## AsOF (P21/c)
r2SCAN+rVV10 results
atomic volume: 15.8 Å³/atom

## Hf-Ir-Ga compound HfIr2Ga (I4/mmm, No. 139)
HSE03+SOC results
atomic volume: 15.6 Å³/atom

## Cd6ZnS2Se5 (R3m)
PBEsol results
atomic volume: 26.4 Å³/atom

## Cu2ZnSi0.875Ge0.125S4 (Pmn2_1, No. 31), random alloy
r2SCAN results
atomic volume: 18.0 Å³/atom

## lanthanum copper antimonide (La3Cu3Sb4) (I-43d, No. 220), -1.5% biaxial strain parallel to (110)
PBEsol results
atomic volume: 22.7 Å³/atom

## Al3 Ni2 Pd1 Rh3 Zn3 (Imm2, No. 44)
PBEsol results
atomic volume: 12.8 Å³/atom

## PCl5 (P4/n)
r2SCAN+rVV10 results
atomic volume: 25.7 Å³/atom

## calcium rhodium arsenide (Ca3Rh2As4) (C2/m, No. 12)
r2SCAN results
atomic volume: 20.8 Å³/atom

## Ba-Sr-Ca-Zn compound BaSr2CaZn (P4/mmm, No. 123)
r2SCAN results
atomic volume: 47.9 Å³/atom

## silver copper tantalum selenide (AgCu2TaSe4) (P-42m, No. 111)
r2SCAN+rVV10 results
atomic volume: 24.2 Å³/atom

## Ce3ThPu2N6 (C2/m)
r2SCAN results
atomic volume: 16.2 Å³/atom

## La2Rh4BiSb3 (P-4m2)
r2SCAN results
atomic volume: 22.3 Å³/atom